Task: estimate the DFT (r2SCAN) result for monoclinic TlY$_{2}$BiTa$_{2}$O$_{12}$ (P2/c, No. 13).
Answer: density 8.23 g/cm³ and cohesive energy 6.12 eV/atom

Task: estimate the r2SCAN+rVV10 result for Ru5Rh4 (R-3m).
Answer: density 12.53 g/cm³, energy above competing phases 17 meV/atom, cohesive energy 6.29 eV/atom and states at Fermi level 1.01 per eV per atom

Q: What does r2SCAN+rVV10 give for HfO$_{2}$-SrO-Nb$_{2}$O$_{5}$ glass (molar ratio 60.3:27.9:11.7) (remark: a learned potential made the glass)?
A: The density is 6.924 g/cm³, the Young's modulus is 85.770 GPa, the mean coordination of the cations is 6.182, the mean bond length is 2.201 Å and the formation energy is -3.463 eV/atom.

Task: estimate the DFT (r2SCAN) result for tetragonal Pt$_{5}$Cu$_{4}$ (I4/mmm, No. 139).
Answer: density 16.45 g/cm³, energy above competing phases 55 meV/atom, cohesive energy 4.99 eV/atom and states at Fermi level 0.55 per eV per atom

Q: What does DFT (PBEsol) give for rhombohedral In$_{2}$PbCl$_{6}$ (R3, No. 146)?
A: The density is 4.220 g/cm³, the mean distance to the nearest neighbour is 2.622 Å, the lattice constant a is 7.132 Å, the lattice constant c is 17.41 Å and the mean distance from Cl to its nearest neighbour is 2.525 Å.

Task: estimate the r2SCAN+rVV10 result for tetragonal Ca$_{3}$MgSe$_{4}$ (P4/mmm, No. 123).
Answer: density 3.90 g/cm³, energy above competing phases 34 meV/atom and cohesive energy 4.49 eV/atom

Q: What does r2SCAN+rVV10 give for HfO$_{2}$-Al$_{2}$O$_{3}$ glass (molar ratio 77.3:22.7) (remark: a learned potential made the glass)?
A: The density is 7.641 g/cm³, the Young's modulus is 154.238 GPa, the mean coordination of the cations is 5.693, the mean bond length is 2.018 Å and the formation energy is -3.556 eV/atom.

Q: What does DFT (r2SCAN) give for tetragonal Nb$_{2}$In$_{4}$Al (P4/mbm, No. 127)?
A: The density is 7.66 g/cm³, the energy above competing phases is 33 meV/atom, the cohesive energy is 3.89 eV/atom and the states at Fermi level is 0.47 per eV per atom.